First-principles data

r2SCAN + spin-orbit coupling gives holes in cubic LaAlO3 (Pm-3m) a Seebeck coefficient at 900 K (doping 1e+18 per cm³) of 881 μV/K, a Seebeck coefficient at 900 K (doping 1e+19 per cm³) of 683 μV/K, a Seebeck coefficient at 900 K (doping 1e+20 per cm³) of 485 μV/K and a Seebeck coefficient at 900 K (doping 1e+21 per cm³) of 290 μV/K.